inverse spinel zinc orthostannate [Imma, no. 74]
functional: DFT-r2SCAN
constant-volume specific heat (Cv, 298 K): 0.437 J/g·K

kesterite-type copper zinc silicon selenide
functional: DFT-r2SCAN
constant-volume specific heat (Cv, 298 K): 0.346 J/g·K

Cs2SiS3 [C2/m, no. 12]
functional: r2SCAN+rVV10
constant-volume specific heat (Cv, 298 K): 0.344 J/g·K

CuMg(SeO4)2 [P21/c]
functional: DFT-r2SCAN
constant-volume specific heat (Cv, 298 K): 0.575 J/g·K

perovskite potassium zinc fluoride
functional: DFT-r2SCAN
constant-volume specific heat (Cv, 298 K): 0.694 J/g·K

C3H6LiO7P [P-1, no. 2]
functional: r2SCAN+rVV10
constant-volume specific heat (Cv, 298 K): 1.10 J/g·K

OsOCl2 [Immm, no. 71]
functional: r2SCAN+rVV10
constant-volume specific heat (Cv, 298 K): 0.298 J/g·K

Cu2ZnO3 [Pmmn, no. 59]
functional: DFT-r2SCAN
constant-volume specific heat (Cv, 298 K): 0.509 J/g·K

calcium silicon nitride (CaSiN2) [Pbca, no. 61]
functional: DFT-r2SCAN
constant-volume specific heat (Cv, 298 K): 0.687 J/g·K

La2WO6 [P212121]
functional: DFT-r2SCAN
constant-volume specific heat (Cv, 298 K): 0.318 J/g·K

CdAlSbTe [R3m]
functional: r2SCAN+rVV10
constant-volume specific heat (Cv, 298 K): 0.242 J/g·K

CuInAl4S8 [R3m, no. 160]
functional: DFT-r2SCAN
constant-volume specific heat (Cv, 298 K): 0.561 J/g·K

Na3HoCl6 [P21/c, no. 14]
functional: r2SCAN+rVV10
constant-volume specific heat (Cv, 298 K): 0.532 J/g·K

CdZnO2 [P3m1]
functional: DFT-r2SCAN
constant-volume specific heat (Cv, 298 K): 0.395 J/g·K

K2C2O4·H2O [C2/c, no. 15]
functional: DFT-r2SCAN
constant-volume specific heat (Cv, 298 K): 0.906 J/g·K

Sr2ZnSbP [Cmc21, no. 36]
functional: r2SCAN+rVV10
constant-volume specific heat (Cv, 298 K): 0.303 J/g·K

guyanaite (chromium oxyhydroxide) [Pmn21, no. 31]
functional: r2SCAN+U
constant-volume specific heat (Cv, 298 K): 0.646 J/g·K

erbium aluminum borate (ErAl3(BO3)4) [R32, no. 155]
functional: DFT-r2SCAN
constant-volume specific heat (Cv, 298 K): 0.599 J/g·K

Ba2Ag2SeSF2 [P4mm, no. 99]
functional: DFT-r2SCAN
constant-volume specific heat (Cv, 298 K): 0.298 J/g·K

tantalum oxytribromide (TaOBr3) [C2/m, no. 12]
functional: r2SCAN+rVV10
constant-volume specific heat (Cv, 298 K): 0.260 J/g·K

3R-zirconium dichloride [R3m, no. 160]
functional: r2SCAN+rVV10
constant-volume specific heat (Cv, 298 K): 0.418 J/g·K

CoGa2TiO6 [R3, no. 146]
functional: r2SCAN+U
constant-volume specific heat (Cv, 298 K): 0.550 J/g·K

langasite-type CTGS
functional: DFT-r2SCAN
constant-volume specific heat (Cv, 298 K): 0.520 J/g·K

Mg3FeO4 [P21/m, no. 11]
functional: r2SCAN+U
constant-volume specific heat (Cv, 298 K): 0.790 J/g·K

Li2HgBr4 [I-4, no. 82]
functional: r2SCAN+rVV10
constant-volume specific heat (Cv, 298 K): 0.306 J/g·K

Mg2ZnTeO6 [R3, no. 146]
functional: DFT-r2SCAN
constant-volume specific heat (Cv, 298 K): 0.543 J/g·K

Li2NiO3 [C2/m]
functional: r2SCAN+U
constant-volume specific heat (Cv, 298 K): 0.869 J/g·K